Calculated properties

crystal, space group, functional, conventional cell volume [Å³], number of atoms in the cell
Ta3NbSe8, #164, BEEF-vdW, 284.4, 12
ZrNi2Si2, #139, GGA-PBEsol, 134.1, 10